DFT results

Formula  Symmetry  System  Theory  Remark  Result
HfGe2(010) (Cmcm)/SiC(110) (F-43m)  -  -  r²SCAN+rVV10  this method failed a lab check: work of separation  work of separation 2.45 J/m²
TlBiP2Se6  P21/c  -  r²SCAN+rVV10  -  mean Bader charge (Tl) 0.60 e; mean Bader charge (Bi) 1.20 e; mean Bader charge (P) 0.41 e; mean Bader charge (Se) -0.43 e
Pd4Sn  Fdd2  -  r2SCAN  -  interband ε2 (3 eV) 9.8; interband ε2 (5 eV) 6.4
MgRu2Ge2  I4/mmm  -  optB88-vdW  -  formation energy -0.11 eV/atom
WCo3  Pmmn  -  r2SCAN  without LO-TO splitting  highest zone-center phonon 280 cm-1
Mn2Ga2S5 bilayer  -  -  r²SCAN+rVV10  this method failed a lab check: work of separation  work of separation 0.267 J/m²
chalcopyrite AgAlTe2  -  -  r²SCAN+rVV10  -  thermal pressure at 300 K (a) 1.1 MPa/K; thermal pressure at 300 K (b) 1.1 MPa/K; thermal pressure at 300 K (c) 0.82 MPa/K
Rb6AuI2Cl3  C2/m  -  r²SCAN+rVV10  -  field gradient Vzz (I) 3.41 ×10²¹ V/m²; field gradient's asymmetry (I) 0.44; quadrupole coupling size (I) 56.7 MHz; highest NQR line (I) 16.4 MHz
Na4SrF6  R-3c  -  r²SCAN + spin-orbit coupling  -  valence spin splitting 0.00 meV; valence spin splitting coefficient α 0.00 eV Å; conduction spin splitting 0.00 meV; conduction spin splitting coefficient α 0.00 eV Å
KNaCaCuO2  I-4m2  -  r2SCAN  -  magnetic moment 0.00 μB/atom
Ca6Ni5O15  P21  at 300 K  r²SCAN+U  -  median free path (heat carriers) 20 nm; median speed (heat carriers) 3.4 km/s; median lifetime (heat carriers) 5.7 ps
Li3Zn2SbO6  C2/m  Si on Sb's site, in the growth that favours it most  r²SCAN with HSE06 band edges  further charges may be stable  formation energy with Fermi level at valence band top (charge 0) 2.57 eV; formation energy with Fermi level at valence band top (charge -1) 4.02 eV
ZnGaAlTe4  I-4  evaluated at temperature T = 300 K  r²SCAN+rVV10  -  lattice thermal conductivity 6.2 W/(m K); isotopically pure lattice thermal conductivity 6.4 W/(m K); lattice thermal conductivity in 100 nm grains 3.2 W/(m K); lattice thermal diffusivity 4.8 mm²/s; isochoric heat capacity 1.30 MJ/(m³ K); heat capacity weighted anharmonic linewidth percent of frequency 0.82
Sr2IrIn8  P4/mmm  -  r2SCAN  -  field gradient Vzz (Sr) 0.61 ×10²¹ V/m²; field gradient's asymmetry (Sr) 0.00; quadrupole coupling size (Sr) 4.52 MHz; highest NQR line (Sr) 0.754 MHz
AlTi2Se4  C2/m  -  r²SCAN+rVV10  -  shear modulus 44 GPa; Young's modulus 111 GPa
TaIr  Pmma  -  r2SCAN  -  elastic constant (C44) 68.6 GPa; elastic constant (C66) 90.7 GPa
non-crystalline Al0.25Hf0.125O0.625  -  Mg_Hf  HSE06  this method failed its lab check; a learned potential made the glass  standard deviation over sites of the transition level above valence band (0/-1) 0.32 eV; standard deviation over sites of the transition level above valence band (-1/-2) 0.25 eV; standard deviation over sites of the transition level above valence band (0/-2) 0.24 eV
V2Pd2C  R-3m  -  r2SCAN  -  magnetisation 0.066 T; spin polarisation at Fermi level 12 %
ordered La2Sn0.5Ge0.5Te  P2/m  119Sn Mössbauer parameters  r²SCAN+rVV10  -  isomer shift against CaSnO3 or SnO2 (Sn) 2.01 mm/s; quadrupole splitting (Sn) 0.21 mm/s; field gradient Vzz (Sn) -2.41 ×10²¹ V/m²; field gradient's asymmetry (Sn) 0.62
GaNbO4  I-4  free holes  HSE06 + spin-orbit coupling  The holes are so heavy that they may hop rather than move in bands, which the calculation assumes  Seebeck coefficient at 900 K (doping 1e+18 per cm³) 902 μV/K; Seebeck coefficient at 900 K (doping 1e+19 per cm³) 703 μV/K; Seebeck coefficient at 900 K (doping 1e+20 per cm³) 505 μV/K; Seebeck coefficient at 900 K (doping 1e+21 per cm³) 305 μV/K
Ti4ZnC2S  P-6m2  -  r2SCAN  -  shear modulus 92.4 GPa; Young's modulus 230 GPa; Poisson ratio 0.24; density 4.95 g/cm³; hydrostatic bulk modulus 149 GPa
Ca2Cr2O5  P4/mmm  -  PBEsol  not the ground state  lowest optical phonon at the zone centre (negative if imaginary) -91.31 cm⁻¹
ZB InP  -  (Be_In–Cd_In) defect complex  HSE06  shallow levels aren't counted  lowest stable charge -2 e
Cs2CoO3  Cmce  at 300 K  r²SCAN+U  -  median speed (heat carriers along the worst direction) 1.2 km/s; median lifetime (heat carriers along the worst direction) 14 ps
Al3B3N3SbP2  P31m  -  PBEsol  -  hole mass (harmonic mean over directions) 0.462 m_e; energy of mixing from AlBNP and AlBNSb in the P3m1 structure -4.381 meV/atom
SrGe2O5  C2/c  -  HSE06  -  electronic permittivity 3.43; refractive index 1.85; birefringence 0.051; reflectance below the gap 0.089; electronic polarisability 10.3 Å³ per formula unit
Ru6CuIr2Co6  Cm  -  PET-OMat-S (machine-learned potential)  not the ground state  shear modulus (Hill average) 129.2 GPa; Young's modulus (Hill average) 321.7 GPa; highest zone-centre vibration of the computed cell 242.7 cm⁻¹; energy of mixing from Ru2IrCo2 and Ru2CuCo2 in the R3m structure 3.955 meV/atom; Poisson's ratio (Hill average) 0.245; longitudinal speed of sound in a polycrystal 5.582 km/s
SrRuSi3  I4mm  -  HSE06  -  density of states within about 0.4 eV of the Fermi level 0.406 states/eV per atom
NdMg2Ag  Fm-3m  -  r2SCAN  -  volume 22.7 Å³/atom
Mg2CoZn3  R-3m  -  optPBE-vdW  -  density of states within about 0.4 eV of the Fermi level 0.471 states/eV per atom
AgCuInGaTe4(101) slab  I-4  outermost layer Te, subsurface In, from the bulk band edges  r²SCAN+rVV10  -  surface ionization energy 4.96 eV
ordered W0.5Mo0.5SeS  P-6m2  V_W  r²SCAN+rVV10 with HSE06 band edges  further charges may be stable  transition level above valence band (-1/-2) 0.60 eV; transition level below conduction band (-1/-2) 0.66 eV